When Co₃Y₂Si in P6₃/mmc is calculated with r2SCAN meta-GGA, the Curie–Weiss temperature is 1190 K.
We ran r2SCAN + spin-orbit coupling on CoScP in Pnma and found that its Co orbital moment for magnetization along the a axis is 0.030 μ_B.
We ran r2SCAN meta-GGA on Cu6GaAl3 in P21/m and found that its ω_p is 6.61 eV, its Fermi-surface rms average of v_F is 9.76 ×10⁵ m/s, its interconnect figure of merit ρλ is 11.3 ×10⁻¹⁶ Ω m², its minimum plasma energy ħω_p is 6.26 eV, its max. plasma freq. is 7.02 eV and its figure of merit ρλ along the optimal transport axis is 10.1 ×10⁻¹⁶ Ω m².
When AgPd₄Sc₃ in R-3m is calculated with r2SCAN meta-GGA, the lightness in the CIE L*a*b* color space is 68, the CIELAB red-green coordinate a* is 3, the CIE b* is 7 and the colour coordinate C* (CIELAB) is 8.
When GaTa₅Si₂ in I4/mcm is calculated with r2SCAN meta-GGA, the imaginary dielectric function ε_2 (interband only) at 3 eV is 15 and the imaginary dielectric function ε_2 (interband only) at 5 eV is 12.
We ran r2SCAN meta-GGA on Al₁₀Co₂Y in Cmcm and found that its unscreened Drude plasma energy is 2.71 eV, its lowest unscreened intraband plasma energy over electric-field directions is 2.36 eV, its lowest plasmon frequency is 16.61 eV, its plasmonic FOM (−Re ε/Im ε) at 633 nm is 0.01, its solar absorptance of an opaque sample is 38 % and its T_vis of a 10 nm film is 14 %.
We ran a dielectric-dependent hybrid + spin-orbit coupling on the β-(AlₓIn₁₋ₓ)₂O₃ (x = 0.75)/β-(AlₓGa₁₋ₓ)₂O₃ (x = 0.25) interface (substrate: β-Al₁.₅In₀.₅O₃(010)) and found that its conduction-band offset (β-Al₀.₅Ga₁.₅O₃ minus β-Al₁.₅In₀.₅O₃) is -0.325 eV, its computed E_g(β-Al₁.₅In₀.₅O₃) is 6.116 eV and its computed E_g(β-Al₀.₅Ga₁.₅O₃) is 5.468 eV.
We ran r2SCAN+rVV10 on a self-trapped hole in wurtzite GaSb in P63mc (remark: no self-trapped carrier was found) and found that its trapping energy E_trap is 0.00 eV.
We ran HSE06 hybrid DFT on CoNiLi₂F₆ in R3 and found that its magnitude of the largest Co magnetic moment within atomic spheres is 2.64 μ_B and its magnitude of the largest Ni magnetic moment within atomic spheres is 1.75 μ_B.
When MnAg₂NaCl₆ in P1 is calculated with r2SCAN+U, the net magnetic moment μ is 0.40 μB per atom.
When PtCoNd₂O₆ in P2₁/c is calculated with r2SCAN+U (remark: Some of its fitted couplings may be false, so none of these values can be relied on), the Curie-Weiss temperature Θ_CW (4f moments not included) is 2.1 K.
We ran r2SCAN meta-GGA on CaPt3Si in I4mm and found that its mean Ca Bader volume is 12.5 Å^3, its mean Pt Bader volume is 22.6 Å^3 and its mean Si Bader volume is 8.5 Å^3.